Calculated properties

We ran r2SCAN+rVV10 on amorphous Ga<sub>0.16</sub>Ge<sub>0.24</sub>As<sub>0.21</sub>Se<sub>0.39</sub> (remark: a learned potential made the glass) and found that its density is 4.816 g/cm³, its E-modulus is 36.305 GPa, its mean coordination number (MCN) is 3.187, its avg. bond length is 2.469 Å and its per-atom formation energy is -0.220 eV per atom.

We ran r2SCAN on Fe<sub>5</sub>Co<sub>6</sub>Si (Immm, #71) and found that its density is 8.09 g/cm³, its E<sub>hull</sub> (compound itself excluded from the hull) is 13 meV per atom, its crystal binding energy relative to isolated atoms is 4.97 eV per atom and its electronic density of states at the Fermi level N(E<sub>F</sub>) is 0.29 per eV per atom.

When Mg<sub>2</sub>ZnO<sub>3</sub> (Cmc2<sub>1</sub>, #36) is calculated with r2SCAN, the density is 3.80 g/cm³, the E<sub>hull</sub> (compound itself excluded from the hull) is 73 meV per atom and the crystal binding energy relative to isolated atoms is 4.69 eV per atom.

When Mg<sub>3</sub>WN<sub>4</sub> (Pmn2<sub>1</sub>, #31) is calculated with r2SCAN, the density is 5.07 g/cm³, the E<sub>hull</sub> (compound itself excluded from the hull) is -149 meV per atom and the crystal binding energy relative to isolated atoms is 5.11 eV per atom.

When Bi<sub>2</sub>NiHfO<sub>6</sub> (P2<sub>1</sub>/c, #14) is calculated with r2SCAN+U+rVV10, the density is 9.84 g/cm³ and the E<sub>hull</sub> (compound itself excluded from the hull) is 58 meV per atom.

We ran r2SCAN on Ti<sub>2</sub>Ga<sub>2</sub>N (Cm, #8) and found that its density is 6.14 g/cm³, its E<sub>hull</sub> (compound itself excluded from the hull) is 45 meV per atom, its crystal binding energy relative to isolated atoms is 5.01 eV per atom and its electronic density of states at the Fermi level N(E<sub>F</sub>) is 0.36 per eV per atom.

We ran r2SCAN on YAg<sub>3</sub>F<sub>7</sub> (Cm, #8) (remark: elastically unstable) and found that its density is 5.45 g/cm³.

When amorphous In<sub>0.87</sub>Sn<sub>0.13</sub>O<sub>x</sub> is calculated with r2SCAN+rVV10 (remark: a learned potential made the glass), the density is 6.825 g/cm³, the E-modulus is 110.724 GPa, the average coordination number of the cations is 5.705, the avg. bond length is 2.155 Å and the per-atom formation energy is -1.777 eV per atom.

We ran r2SCAN+rVV10 on CuCoAuSe3 (Pca21) and found that its density is 8.81 g/cm³, its E<sub>hull</sub> (compound itself excluded from the hull) is 79 meV per atom, its crystal binding energy relative to isolated atoms is 3.69 eV per atom and its electronic density of states at the Fermi level N(E<sub>F</sub>) is 0.41 per eV per atom.

When Ti<sub>4</sub>Mn<sub>4</sub>Al (R-3, #148) is calculated with r2SCAN, the density is 5.52 g/cm³, the crystal binding energy relative to isolated atoms is 4.10 eV per atom and the electronic density of states at the Fermi level N(E<sub>F</sub>) is 0.87 per eV per atom.

We ran PBEsol on Zr<sub>2</sub>MnIr<sub>2</sub>NiAl<sub>2</sub> (P-4m2, #115) and found that its density is 10.34 g/cm³, its mean nearest-neighbour (NN) spacing is 2.668 Å, its lattice parameter a is 4.364 Å, its lattice parameter c is 6.193 Å and its mean distance between the zirconium site and the 8 closest atoms is 2.676 Å.

We ran r2SCAN+U on Mn3Sb(PO4)4 (Cm) and found that its density is 3.78 g/cm³.

When 4H-NbSe2 (P-6m2) is calculated with r2SCAN+rVV10, the density is 6.24 g/cm³. When it is measured, the density is 6.28 g/cm³ (layered hexagonal).

We ran r2SCAN+rVV10 on C10H12Co2N2O10 (P21/c) and found that its density is 2.07 g/cm³.

When V<sub>2</sub>As<sub>2</sub>O<sub>7</sub> (I4<sub>1</sub>md, #109) is calculated with r2SCAN+U, the density is 3.72 g/cm³ and the E<sub>hull</sub> (compound itself excluded from the hull) is 169 meV per atom.

When La<sub>2</sub>CuAu<sub>2</sub> (C2/m, #12) is calculated with r2SCAN, the density is 9.90 g/cm³, the E<sub>hull</sub> (compound itself excluded from the hull) is 28 meV per atom, the crystal binding energy relative to isolated atoms is 4.40 eV per atom and the electronic density of states at the Fermi level N(E<sub>F</sub>) is 0.76 per eV per atom.

When MgZr<sub>2</sub> (R-3m, #166) is calculated with r2SCAN, the density is 4.87 g/cm³, the E<sub>hull</sub> (compound itself excluded from the hull) is 57 meV per atom, the crystal binding energy relative to isolated atoms is 4.32 eV per atom and the electronic density of states at the Fermi level N(E<sub>F</sub>) is 0.45 per eV per atom.

When Zr<sub>2</sub>Te (P4/nmm, #129) is calculated with r2SCAN, the density is 6.76 g/cm³, the E<sub>hull</sub> (compound itself excluded from the hull) is 69 meV per atom, the crystal binding energy relative to isolated atoms is 5.22 eV per atom and the electronic density of states at the Fermi level N(E<sub>F</sub>) is 0.51 per eV per atom.

When amorphous Co74B14Si7Ti5 is calculated with r2SCAN (remark: a learned potential made the glass), the density is 7.94 g/cm³.

We ran r2SCAN on L12 MnPt3 (Pm-3m) and found that its density is 17.80 g/cm³, its E<sub>hull</sub> (compound itself excluded from the hull) is -41 meV per atom, its crystal binding energy relative to isolated atoms is 5.58 eV per atom and its electronic density of states at the Fermi level N(E<sub>F</sub>) is 0.72 per eV per atom.

When Mo<sub>2</sub>Ge (I4/mcm, #140) is calculated with r2SCAN, the density is 9.57 g/cm³, the E<sub>hull</sub> (compound itself excluded from the hull) is 201 meV per atom, the crystal binding energy relative to isolated atoms is 5.00 eV per atom and the electronic density of states at the Fermi level N(E<sub>F</sub>) is 0.82 per eV per atom.

We ran r2SCAN on HfPd<sub>2</sub>Ag (I4/mmm, #139) and found that its density is 12.61 g/cm³, its E<sub>hull</sub> (compound itself excluded from the hull) is 49 meV per atom, its crystal binding energy relative to isolated atoms is 4.94 eV per atom and its electronic density of states at the Fermi level N(E<sub>F</sub>) is 0.37 per eV per atom.

We ran r2SCAN on Ba2Sr3O5 (Immm) and found that its density is 5.46 g/cm³, its E<sub>hull</sub> (compound itself excluded from the hull) is 22 meV per atom and its crystal binding energy relative to isolated atoms is 5.23 eV per atom.

When PbPtTe (P2<sub>1</sub>3, #198) is calculated with r2SCAN, the density is 11.85 g/cm³, the E<sub>hull</sub> (compound itself excluded from the hull) is -15 meV per atom, the crystal binding energy relative to isolated atoms is 4.01 eV per atom and the electronic density of states at the Fermi level N(E<sub>F</sub>) is 0.19 per eV per atom.

When amorphous Sn<sub>0.55</sub>In<sub>0.39</sub>W<sub>0.06</sub>O<sub>1.86</sub> is calculated with r2SCAN+rVV10 (remark: a learned potential made the glass), the density is 6.63 g/cm³.

We ran r2SCAN on Li<sub>5</sub>Cu<sub>12</sub>Al<sub>12</sub> (I-43m, #217) and found that its density is 4.75 g/cm³, its E<sub>hull</sub> (compound itself excluded from the hull) is 79 meV per atom, its crystal binding energy relative to isolated atoms is 3.55 eV per atom and its electronic density of states at the Fermi level N(E<sub>F</sub>) is 0.35 per eV per atom.

When 2H-MoTe<sub>2</sub> is calculated with r2SCAN+rVV10, the density is 7.54 g/cm³, the E<sub>hull</sub> (compound itself excluded from the hull) is -78 meV per atom and the crystal binding energy relative to isolated atoms is 3.94 eV per atom. Measurements on it find a density of 7.7 g/cm³ and a cohesive energy of 4.05 eV per atom (heats of formation).

We ran r2SCAN+rVV10 on La<sub>6</sub>PdTe<sub>2</sub> (P-62m, #189) and found that its density is 7.11 g/cm³.

We ran r2SCAN on YZn<sub>3</sub>P<sub>3</sub> (P6<sub>3</sub>/mmc, #194) and found that its density is 4.64 g/cm³.

We ran r2SCAN+rVV10 on half-Heusler VCoSb and found that its density is 7.93 g/cm³, its E<sub>hull</sub> (compound itself excluded from the hull) is 53 meV per atom, its crystal binding energy relative to isolated atoms is 4.43 eV per atom and its electronic density of states at the Fermi level N(E<sub>F</sub>) is 0.97 per eV per atom.

When In<sub>2</sub>SSe<sub>2</sub> (Cm, #8) is calculated with r2SCAN, the density is 4.818 g/cm³, the mean nearest-neighbour (NN) spacing is 2.539 Å, the lattice parameter a is 13.59 Å, the unit cell dimension b is 4.047 Å, the lattice parameter c is 5.786 Å and the conventional unit cell angle β is 114.6 °.

When NiRh2Sb3 (Pnma) is calculated with r2SCAN+rVV10, the density is 9.51 g/cm³, the E<sub>hull</sub> (compound itself excluded from the hull) is 21 meV per atom, the crystal binding energy relative to isolated atoms is 4.58 eV per atom and the electronic density of states at the Fermi level N(E<sub>F</sub>) is 0.51 per eV per atom.